First-principles data

orthorhombic KNi2Sb2P2 [Immm] was studied in GGA-PBEsol, where its unit cell volume equals 308.9 Å³, its number of atoms in the cell equals 14 and its volume per atom equals 22.07 Å³. orthorhombic Be3PN [Imma] was studied in r²SCAN, where its unit cell volume equals 180.8 Å³ and its number of formula units Z equals 4. Within GGA-PBEsol, tetragonal WRu4Al3 [I4/mmm] is found to have a unit cell volume of 216.7 Å³, a number of atoms in the cell of 16 and a volume per atom of 13.55 Å³. cubic RhLiCu4 [F-43m] was studied in r²SCAN, where its unit cell volume equals 299.7 Å³ and its number of formula units Z equals 4.